MACE-MPA-0 (machine-learned potential) run on BaZnO2 (P3121) finished: volume of the unit cell = 211.7 Å³, number of formula units Z = 3
DFT (PBEsol) run on Sr2Rh3Pd (R-3m) finished: volume of the unit cell (hexagonal axes, Z = 3) = 336.1 Å³
r2SCAN meta-GGA run on C1 N5 Ti2 W4 (P3m1) finished: volume of the unit cell = 121.1 Å³, number of atoms in the cell = 12
MACE-MPA-0 (machine-learned potential) run on Al1 In1 O3 (Cm) finished: volume of the unit cell (Z = 4) = 234.3 Å³